DFT results

formula  theory  remark  inverse interface capacitance with relaxed ions [m²/F]  added equivalent oxide thickness with relaxed ions [Å]
SRO(100) (Pnma) with a lanthanum aluminate (110) (Pm-3m) (distorted by relaxation) overlayer  r2SCAN+rVV10  an idealized interface; this method failed its lab check  1.2  0.4